Calculated properties

When tetragonal TiMoN [P4/mmm] is calculated with DFT (PBEsol), the unit cell volume is 35.22 Å³, the number of atoms in the cell is 3 and the volume per atom is 11.74 Å³. When monoclinic La2LuNiO6 [P21/c] is calculated with r2SCAN meta-GGA, the unit cell volume is 259.4 Å³, the number of atoms in the cell is 20 and the volume per atom is 12.97 Å³. When monoclinic LiC2O4(BF4) [Cm] is calculated with r2SCAN meta-GGA, the unit cell volume is 303.4 Å³ and the number of formula units Z is 2. We ran DFT-LDA on tetragonal Li6VBr7Cl [I4mm] and found that its unit cell volume is 582.9 Å³, its number of formula units Z is 2 and its volume per atom is 19.43 Å³. We ran r2SCAN meta-GGA on Ga3BAs2Sb2 [Pmm2] and found that its unit cell volume is 184.7 Å³ and its number of formula units Z is 1. We ran DFT (PBEsol) on monoclinic W5Mo [C2/m] and found that its unit cell volume is 187.6 Å³, its number of atoms in the cell is 12 and its volume per atom is 15.63 Å³. When BeHgZn2Te2Se2 [P1] is calculated with r2SCAN meta-GGA, the unit cell volume (Z = 1) is 203.6 Å³. When GeC [R3m] is calculated with LAK, the unit cell volume (hexagonal axes) is 669.6 Å³ and the number of formula units Z is 27. We ran DFT (PBEsol) on CaZn3RuO6 [R-3c] and found that its unit cell volume (hexagonal axes) is 797.9 Å³ and its number of formula units Z is 6. We ran r2SCAN+rVV10 on orthorhombic AlSn3Sb3 [Pnma] and found that its unit cell volume is 798.0 Å³, its number of formula units Z is 4 and its volume per atom is 28.50 Å³. When monoclinic YAuTe2 [Cm] is calculated with r2SCAN meta-GGA, the unit cell volume is 490.7 Å³ and the number of formula units Z is 4. When Ca3Y6Cu5Si5 [P-6m2] is calculated with DFT (PBEsol), the unit cell volume (Z = 1) is 443.8 Å³ and the volume per atom is 23.36 Å³. When tetragonal Mg3In2SnTe8 [P-4] is calculated with r2SCAN+rVV10, the unit cell volume is 494.3 Å³ and the number of formula units Z is 1. We ran r2SCAN meta-GGA on Na2CdSe2 [Ibam] and found that its unit cell volume (Z = 4) is 526.0 Å³. We ran PET-OMat-S (machine-learned potential) on orthorhombic BaSi3In [Fmm2] and found that its unit cell volume (Z = 4) is 472.2 Å³. We ran r2SCAN meta-GGA on Pt2HfSn [P63/mmc] and found that its unit cell volume (8 atoms) is 148.5 Å³ and its volume per atom is 18.56 Å³. When Tl2O [R-3m] is calculated with r2SCAN+D3(BJ), the unit cell volume (hexagonal axes) is 411.9 Å³ and the number of formula units Z is 6. We ran r2SCAN meta-GGA on LiBa4B3N6 [Im-3m] and found that its unit cell volume is 485.0 Å³ and its number of atoms in the cell is 28. When rock-salt SrS [Fm-3m] is calculated with r2SCAN meta-GGA, the unit cell volume (Z = 4) is 220.6 Å³. We ran r2SCAN meta-GGA on orthorhombic HoCoSn [Pnma] and found that its unit cell volume (12 atoms) is 247.4 Å³. We ran r2SCAN meta-GGA on InS [Pnnm] and found that its unit cell volume (Z = 4) is 198.8 Å³. When C54 TiGe2 [Fddd] is calculated with DFT (PBE), the unit cell volume (24 atoms) is 387.7 Å³. When tetragonal NaGdO2 [I41/amd] is calculated with SevenNet-l3i5 (machine-learned potential), the unit cell volume (Z = 4) is 232.8 Å³. We ran DFT-LDA on RhAu [P4/mmm] and found that its unit cell volume (2 atoms) is 29.79 Å³. When rhombohedral PtAl [R-3m] is calculated with MACE-MPA-0 (machine-learned potential), the unit cell volume (hexagonal axes) is 90.17 Å³, the number of formula units Z is 3 and the volume per atom is 15.03 Å³. When orthorhombic LaAgPdAu [Pmmm] is calculated with PET-OMAD-S (machine-learned potential) (remark: doubtful: it relaxed to a cell whose proportions differ from the given one's by over 8%), the unit cell volume is 82.22 Å³ and the number of formula units Z is 1. We ran r2SCAN meta-GGA on orthorhombic KHg2AlTe4 [C2221] and found that its unit cell volume is 1112 Å³ and its number of atoms in the cell is 32. When rhombohedral AlGaZnO4 [R3m] is calculated with DFT-LDA, the unit cell volume (hexagonal axes, 21 atoms) is 210.8 Å³. We ran r2SCAN meta-GGA on hexagonal BaCl2 [P-62m] and found that its unit cell volume (9 atoms) is 264.9 Å³ and its volume per atom is 29.44 Å³. We ran r2SCAN meta-GGA on β-Ga2O3 and found that its unit cell volume (20 atoms) is 210.0 Å³. We ran PET-OMAD-S (machine-learned potential) on Cd2HgSeTe2 [C2] and found that its unit cell volume is 338.8 Å³ and its number of atoms in the cell is 12. We ran PET-OMat-S (machine-learned potential) on rhombohedral Au4InBi [R3] and found that its unit cell volume (hexagonal axes, 18 atoms) is 383.6 Å³.